First-principles data

OFR2 run on Ti-Pd-Ag compound TiPd2Ag4 (space group C2/m), uniaxial [010] strain of -1% finished: mean density of states in a window of roughly ±0.2 eV centred on EF = 0.461 states/eV per atom
r2SCAN+rVV10 with HSE06 band edges run on MgO (100) (Fm-3m)/HfO2 (111) (Fm-3m) interface finished: VBO (film relative to the substrate) = 0.323 eV, CBO (film relative to the substrate) = 1.58 eV
r2SCAN meta-GGA run on Mg3CuAl3Ge2 (magnesium copper aluminum germanide) (space group P-62m) finished: atomic volume = 17.2 Å3/atom
r2SCAN with HSE06 band edges run on Sr3Co(CN)3 (space group P6_3/m), interstitial hydrogen, in the growth limit that most favours this defect (remark: further charges may be stable) finished: charge-state +1 formation energy (EF at the VB maximum) = -0.33 eV, charge-state -1 formation energy (EF at the VB maximum) = 1.89 eV
r2SCAN meta-GGA run on PtAu2In6 (space group Immm) finished: number of electrons in occupied 5d states per Pt atom = 9.0, occupied Pt 5d band center relative to the Fermi level = -3.60 eV, number of electrons in occupied 5d states per Au atom = 9.5, occupied Au 5d band center relative to the Fermi level = -5.37 eV, number of electrons in occupied 5s states per In atom = 1.2, occupied In 5s band center relative to the Fermi level = -5.77 eV
r2SCAN meta-GGA run on KLi2As (potassium lithium arsenide) (space group Pmmn) finished: conduction-band density-of-states effective mass = 0.28 m0, conduction-band effective DOS at 300 K = 3.7e+18 per cm³, spacing of the two lowest CBs = 0.85 eV, valence-band hole effective mass = 0.57 m0, hole DOS mass mdh = 1.3 m0, valence band effective density of states Nv at 300 K = 3.9e+19 per cm³
r2SCAN meta-GGA run on Ba-Zn-In compound BaZn2In9 (space group P6/mmm) finished: plasma energy = 5.58 eV, vF,rms = 8.65 ×10⁵ m/s, ρ0λ product = 14.5 ×10⁻¹⁶ Ω m², min. plasma freq. = 5.53 eV, Drude plasma energy (maximum over directions) = 5.68 eV, resistivity scaling figure of merit ρλ for the best axis = 13.3 ×10⁻¹⁶ Ω m²
r2SCAN meta-GGA run on Ca2GaSn4 (space group I4/mmm) finished: spectral width of the indefinite-permittivity range = 0.00 eV, average imaginary part of the interband relative permittivity (800–2500 nm) = 52
r2SCAN meta-GGA run on La2PdAs (space group Cmcm), (110) surface, 8.1 Å film finished: surface energy per unit area = 1.09 J/m²
r2SCAN meta-GGA run on 3R-CaSi2 (space group R-3m), (10-14) slab, Si termination above Ca finished: work function φ = 3.26 eV
r2SCAN + SOC run on InGaS2 (space group I4/mcm) finished: valence-band spin splitting = 0.00 meV, valence-band spin-splitting constant = 0.00 eV Å, conduction-band spin splitting Δc = 0.00 meV, conduction-band spin-splitting coefficient α = 0.00 eV Å
r2SCAN meta-GGA run on MnFeAl2 (space group I4/mmm) finished: Vzz at the Al nucleus = -0.89 ×10²¹ V/m², EFG asymmetry parameter η at the Al site = 0.00, absolute value of eQV_zz/h at the aluminum nucleus = 3.16 MHz, highest NQR transition frequency for Al = 0.948 MHz
r2SCAN meta-GGA run on MgPt7In2P2 (magnesium platinum indium phosphide) (space group I4/mmm) finished: density of states at the Fermi level = 0.36 per eV per atom
MEAM (force field) run on Fe-Al compound Fe5Al3 (space group Cmmm), uniaxial [001] strain of -1.5% finished: atomic volume = 12.1 Å3/atom
r2SCAN+rVV10 run on Cs3Pb2NpS6 (space group C2/m) finished: magnetic moment per atom = 0.00 Bohr magnetons per atom
HSE06 hybrid DFT run on Al4N2PSb (space group Cm) finished: calculated energy band gap = 0.00 eV
r2SCAN meta-GGA run on Hf-In-Al compound Hf6In2Al (space group P-62m) finished: reflectance at a wavelength of 450 nm = 37 %, reflectance at a wavelength of 550 nm = 53 %, reflectance at a wavelength of 633 nm = 55 %, reflectance at a wavelength of 650 nm = 57 %
r2SCAN meta-GGA run on YTa2N4 (space group Cmcm), (001) surface, ending in N over Ta and, on the other side, ending in YN over N finished: mean surface excess energy per unit area = 1.87 J/m², average isotropic surface stress (positive = tensile) = -2.1 N/m
BLYP run on PbZnSeTe (space group P3m1) finished: hole eff. mass (directional harmonic avg.) = 0.334 m0
r2SCAN meta-GGA run on Ca-Mg-Ag compound CaMg2Ag (space group P4/nmm) finished: Mg–Ag nearest-neighbor distance = 2.86 Å, Ca–Ag nearest-neighbor distance = 3.15 Å
r2SCAN meta-GGA run on Sr2GeS8O28 (space group P2_1/c) finished: number of electrons in occupied 2p states per O atom = 4.8, occupied O 2p band center relative to the valence band maximum = -3.33 eV
r2SCAN meta-GGA run on La-Co-Ir-Pt compound La6CoIr2Pt (space group R3) finished: unscreened intraband plasma energy = 2.38 eV, smallest principal value of unscreened ħω_p = 2.32 eV, lowest volume plasmon energy Ep = 10.74 eV, absorptance averaged over the solar spectrum in the opaque limit = 46 %, visible light transmission (VLT) through a 10 nm film = 28 %, spectral width of the indefinite-permittivity range = 0.00 eV
r2SCAN meta-GGA run on BaSr3Np2N6 (barium strontium neptunium nitride) (space group C2/m) finished: formation enthalpy = -1.19 eV/atom
r2SCAN meta-GGA run on BaAg4Ge2 (barium silver germanide) (space group Cmmm) finished: dNN(Ge–Ge) = 2.59 Å, Ag–Ge nearest-neighbor distance = 2.67 Å, Ba–Ge nearest-neighbor distance = 3.51 Å